First-principles data

r²SCAN + SOC gives holes in Ca5As3F [I4/mcm] a Seebeck coefficient at 900 K and a carrier concentration of 1e+18 cm⁻³ of 616 μV K⁻¹, a Seebeck coefficient at 900 K and a carrier concentration of 1e+19 cm⁻³ of 422 μV K⁻¹, a Seebeck coefficient at 900 K and a carrier concentration of 1e+20 cm⁻³ of 239 μV K⁻¹ and a Seebeck coefficient at 900 K and a carrier concentration of 1e+21 cm⁻³ of 91 μV K⁻¹. r2SCAN predicts that orthorhombic Ca2InMg [Cmcm, #63] has a Mg–In nearest-neighbor distance of 2.94 Å and a Ca–In nearest-neighbor distance of 3.32 Å.